Calculated properties

According to r2SCAN with spin–orbit coupling, CsCrGeTe3 (P2_1/m) has a magnetocrystalline anisotropy energy per unit volume of 0.20 MJ/m³, an E_MAE of 0.25 meV per magnetic atom and a spin magnetization of 0.17 T. At the r2SCAN with spin–orbit coupling level, CsMnP (P4/nmm) shows a magnetocrystalline anisotropy energy per unit volume of 0.38 MJ/m³. At the r2SCAN with spin–orbit coupling level, FePd4PtP (P4/mmm) shows a magnetocrystalline anisotropy energy per unit volume of -0.52 MJ/m³ and an E_MAE of -0.34 meV per magnetic atom. At the r2SCAN with spin–orbit coupling level, CaCrMnC2 (I-4m2) shows a magnetocrystalline anisotropy energy per unit volume of 1.11 MJ/m³ and an E_MAE of 0.23 meV per magnetic atom. At the r2SCAN with spin–orbit coupling level, PbFe2(AsO4)2(OH)2 (C2/m) shows a magnetocrystalline anisotropy energy per unit volume of 0.24 MJ/m³ and an E_MAE of 0.15 meV per magnetic atom. According to r2SCAN with spin–orbit coupling, Hf4VIr3 (I4/mmm) has a magnetocrystalline anisotropy energy per unit volume of 0.47 MJ/m³, an E_MAE of 0.40 meV per magnetic atom and a spin magnetization of 0.07 T. According to r2SCAN with spin–orbit coupling, MnFeB (Cmcm) has a magnetocrystalline anisotropy energy per unit volume of 0.33 MJ/m³, an E_MAE of 0.029 meV per magnetic atom, a μ₀H_K of 0.44 T, a magnetic hardness parameter κ of 0.34, an upper limit of the energy product of 511 kJ/m³ and a spin magnetization of 1.90 T. At the r2SCAN with spin–orbit coupling level, Ni3Pt (P4/mmm) shows a magnetocrystalline anisotropy energy per unit volume of 2.34 MJ/m³, an E_MAE of 0.23 meV per magnetic atom, a μ₀H_K of 9.1 T, a magnetic hardness parameter κ of 2.64, an upper limit of the energy product of 84 kJ/m³ and a spin magnetization of 0.65 T. Experimentally, Ni0.75Pt0.25 (alloy) has a saturation moment per atom of 0.44 μB. At the r2SCAN with spin–orbit coupling level, CrRhCl6 (C2) shows a magnetocrystalline anisotropy energy per unit volume of 0.013 MJ/m³, an E_MAE of 0.014 meV per magnetic atom and a spin magnetization of 0.20 T. According to r2SCAN with spin–orbit coupling, C40 vanadium disilicide has a magnetocrystalline anisotropy energy per unit volume of 0.0082 MJ/m³ and an E_MAE of 0.0019 meV per magnetic atom. According to r2SCAN with spin–orbit coupling, ZnCr5S8 (I-4m2) has a magnetocrystalline anisotropy energy per unit volume of 0.15 MJ/m³, an E_MAE of 0.048 meV per magnetic atom and a spin magnetization of 0.74 T. At the r2SCAN with spin–orbit coupling level, Ba2Mn2OSe2F2 (I4/mmm) shows a magnetocrystalline anisotropy energy per unit volume of 0.094 MJ/m³ and an E_MAE of 0.053 meV per magnetic atom. At the r2SCAN with spin–orbit coupling level, Ni2Se3 (R-3c) shows a magnetocrystalline anisotropy energy per unit volume of 0.075 MJ/m³ and an E_MAE of 0.020 meV per magnetic atom. At the r2SCAN with spin–orbit coupling level, Mn2CuAu9 (P4/mmm) shows a magnetocrystalline anisotropy energy per unit volume of 0.49 MJ/m³ and an E_MAE of 0.31 meV per magnetic atom. At the r2SCAN with spin–orbit coupling level, NiAs-type CrTe (P63/mmc) shows a magnetocrystalline anisotropy energy per unit volume of 1.74 MJ/m³, an E_MAE of 0.52 meV per magnetic atom, a μ₀H_K of 4.5 T, a magnetic hardness parameter κ of 1.51, an upper limit of the energy product of 192 kJ/m³ and a spin magnetization of 0.98 T. Measurements on it find a magnetic anisotropy constant of -0.15 MJ/m³ (hexagonal, 283 K, K1) and a saturation magnetisation of 0.31 T (hexagonal pyrrhotite structure, 298 K). At the r2SCAN with spin–orbit coupling level, Co3Ni2Pt4 (C2/m) shows a magnetocrystalline anisotropy energy per unit volume of 2.21 MJ/m³, an E_MAE of 0.32 meV per magnetic atom, a μ₀H_K of 6.0 T, a magnetic hardness parameter κ of 1.80, an upper limit of the energy product of 171 kJ/m³ and a spin magnetization of 0.93 T. According to r2SCAN with spin–orbit coupling, MnS (manganese(II) sulfide) (Amm2) has a magnetocrystalline anisotropy energy per unit volume of 0.19 MJ/m³ and an E_MAE of 0.050 meV per magnetic atom. At the r2SCAN with spin–orbit coupling level, YCoBC (P4/nmm) shows a magnetocrystalline anisotropy energy per unit volume of -0.81 MJ/m³ and an E_MAE of -0.25 meV per magnetic atom. At the r2SCAN with spin–orbit coupling level, YMoMnSi2 (I-4m2) shows a magnetocrystalline anisotropy energy per unit volume of 0.51 MJ/m³, an E_MAE of 0.27 meV per magnetic atom, a μ₀H_K of 3.3 T, a magnetic hardness parameter κ of 2.07, an upper limit of the energy product of 30 kJ/m³ and a spin magnetization of 0.39 T. At the r2SCAN with spin–orbit coupling level, MgVRh2 (Fm-3m) shows a magnetocrystalline anisotropy energy per unit volume of -0.87 MJ/m³ and an E_MAE of -0.31 meV per magnetic atom. According to r2SCAN with spin–orbit coupling, MgCrP2O7 (P-1) has a magnetocrystalline anisotropy energy per unit volume of 0.53 MJ/m³, an E_MAE of 0.40 meV per magnetic atom, a μ₀H_K of 3.5 T, a magnetic hardness parameter κ of 2.13, an upper limit of the energy product of 29 kJ/m³ and a spin magnetization of 0.38 T. At the r2SCAN with spin–orbit coupling level, K2MnCl6 (potassium hexachloromanganate(IV)) (Fm-3m) shows a magnetocrystalline anisotropy energy per unit volume of -0.0079 MJ/m³ and an E_MAE of -0.011 meV per magnetic atom. At the r2SCAN with spin–orbit coupling level, Fe3Co (Pmma) shows a magnetocrystalline anisotropy energy per unit volume of 0.27 MJ/m³, an E_MAE of 0.019 meV per magnetic atom, a μ₀H_K of 0.27 T, a magnetic hardness parameter κ of 0.23, an upper limit of the energy product of 479 kJ/m³ and a spin magnetization of 2.49 T. Experiment gives Fe3Co (phase not stated) a saturation magnetisation of 2.504 T (298 K). At the r2SCAN with spin–orbit coupling level, Nb2VSe2S4 (P3m1) shows a magnetocrystalline anisotropy energy per unit volume of -1.17 MJ/m³, an E_MAE of -0.45 meV per magnetic atom and a spin magnetization of 0.16 T.